First-principles data

At the r2SCAN+rVV10 level, RbSmS2 (R-3m, No. 166) shows a vibrational entropy (50 K) of 18.8 J/(mol K), a vibrational entropy (100 K) of 53.6 J/(mol K), a vibrational entropy (200 K) of 108.0 J/(mol K), a vibrational entropy (298 K) of 144.8 J/(mol K), a vibrational entropy (600 K) of 212.4 J/(mol K) and a vibrational entropy (1000 K) of 262.8 J/(mol K). According to DFT (r2SCAN), Fe2Al (Immm, No. 71) has an energy above hull of 81 meV/atom, a cohesive energy of 4.45 eV/atom, a states at Fermi level of 0.44 per eV per atom, an unenhanced Sommerfeld coefficient of 3.12 mJ/(mol K²) and a density of 6.17 g/cm³. According to DFT (r2SCAN), Ag4Zn7Ga (P-3m1, No. 164) has an energy above hull of 55 meV/atom, a cohesive energy of 2.04 eV/atom, a states at Fermi level of 0.27 per eV per atom, an unenhanced Sommerfeld coefficient of 7.8 mJ/(mol K²) and a density of 8.55 g/cm³. According to PBEsol+DMFT, TaFeIr2 (I-4m2, No. 119) (on the lattice of CrFeIr2) has an electronic heat capacity coefficient γ of 12.500 mJ/(mol K²). According to r2SCAN+rVV10, La6CuTe2 (P-62m) has an energy above hull of 18 meV/atom, a cohesive energy of 4.68 eV/atom, a states at Fermi level of 0.87 per eV per atom, an unenhanced Sommerfeld coefficient of 18.45 mJ/(mol K²), a density of 6.88 g/cm³ and a formation energy with spin-orbit coupling of -0.840 eV/atom. According to DFT (r2SCAN), ScO (R-3m) has an energy above hull of 100 meV/atom, a cohesive energy of 6.55 eV/atom, a states at Fermi level of 0.17 per eV per atom, an unenhanced Sommerfeld coefficient of 0.80 mJ/(mol K²) and a density of 3.56 g/cm³. At the r2SCAN, harmonic level, NaCl-type manganese mononitride (MnN) shows a ratio of the lowest phonon gap's upper edge to its lower (1 if there is no gap) by r2SCAN of 1, a zero-point energy by r2SCAN of 59.7 meV per atom, a vibrational entropy at 298 K by r2SCAN of 37.2 J/(mol K) and a harmonic heat capacity per volume at 298 K by r2SCAN of 3.65 MJ/(m³·K). At the PBEsol+DMFT level, RbMoSeO6 (P312, No. 149) (+2% uniaxial strain along [11-20]) shows an electronic heat capacity coefficient γ of 5.274 mJ/(mol K²).